Pd5Ag2Sb (space group I4/mmm) / r2SCAN / E_form -0.25 eV/atom
Na2PbHgCl6 (space group R3) / PBEsol / lowest optical phonon frequency at Γ (imaginary shown as negative) 50.25 cm⁻¹ / average ε∞ 3.888 / polarization-averaged long-wavelength refractive index 1.972 / birefringence (ne − no) 0.016
NaCl (100)/ZnAl2Te4 (100) heterostructure / r²SCAN+rVV10 with HSE06 band edges / Ev(film) - Ev(substrate) -1.42 eV / Ec(film) - Ec(substrate) 3.07 eV
HfZr2Ir2CuAl3 (space group Amm2) / r2SCAN / CIELAB lightness L* 79 / color coordinate a* 1 / CIELAB b* (+ yellow, − blue) 1 / CIELAB chroma 1
ordered W0.4Mo0.6 (space group R-3m) / PBEsol (remark: without LO-TO splitting) / highest-frequency Γ mode without LO–TO splitting 252 cm⁻¹
Ag2GeF6 (space group P21/c), electrons / r²SCAN + SOC / Seebeck coefficient α for a doping density of 1e+18/cm³ at 900 K -555 uV/K / Seebeck coefficient α for a doping density of 1e+19/cm³ at 900 K -358 uV/K / Seebeck coefficient α for a doping density of 1e+20/cm³ at 900 K -172 uV/K
Ti5CrMn6 (space group Immm) / r²SCAN+rVV10 / average DOS within approximately ±0.4 eV of the Fermi level 0.945 states/eV per atom
SrHf2CoP4 (space group P-6m2) / r2SCAN / highest magnetic moment on any atom 1.40 μ_B / magnetisation μ0M 0.00 T / unsigned degree of spin polarisation at EF 0.00 % / energy by which FM order is favored over the best competing order -5 meV per magnetic atom